formula	symmetry	functional	result
Rb3InH6	Cmc21	r2SCAN meta-GGA	m*h,∥c 1.5 m_0; hole mass along the a-axis 8.4 m_0; hole effective mass along the b axis 16 m_0
BaCuFeCmO5	P4mm	r²SCAN+U	effective hole mass parallel to the ab plane 1.7 m_0; m*h,∥c 24 m_0
indium gallium zinc oxide	Cmcm	r2SCAN meta-GGA	hole mass along the a-axis 0.88 m_0; m*h,∥c 5.2 m_0; hole effective mass along the b axis 25 m_0
FrAsS3	Immm	r²SCAN+rVV10	hole mass along the a-axis 0.75 m_0; m*h,∥c 3.4 m_0; hole effective mass along the b axis 8.8 m_0
LaHIBr	R3m	r²SCAN+rVV10	effective hole mass parallel to the ab plane 1.1 m_0; m*h,∥c 5.3 m_0
RaHfF6	R-3m	r2SCAN meta-GGA	effective hole mass parallel to the ab plane 2.6 m_0; m*h,∥c 14 m_0
ordered Hf0.5Ti0.5PdSn	Pm	r2SCAN meta-GGA	hole effective mass at 15° from the a axis 0.93 m_0; hole effective mass along the b axis 0.96 m_0; mh at 15° to the (001) plane normal 0.97 m_0
K2UBr6	P-31m	r²SCAN+rVV10	effective hole mass parallel to the ab plane 50 m_0; m*h,∥c 18 m_0
Pb6(BAs4O16)(AsO4)	P-4	r2SCAN meta-GGA	effective hole mass parallel to the ab plane 7.7 m_0; m*h,∥c 2.2 m_0
Bi5O7Br	Cmce	r²SCAN+rVV10	hole effective mass along the b axis 1.7 m_0; hole mass along the a-axis 1.9 m_0; m*h,∥c 5.5 m_0
CsNaLaF5	C2/c	r2SCAN meta-GGA	hole effective mass at 8° from the normal to the bc plane 3.6 m_0
K2V2O5	C2/m	r²SCAN+U	hole effective mass along the b axis 4.9 m_0; hole mass along the a-axis 7.0 m_0